Simulation summary

[r2SCAN] Y₂Ni₃Si₅ (space group Ibam, No. 72): conventional cell volume (Z = 4) = 595.2 Å³, volume per atom = 14.88 Å³
[optPBE-vdW] SrMgAu₂Al₂ (space group P-3m1, No. 164): unit cell volume (Z = 1) = 132.8 Å³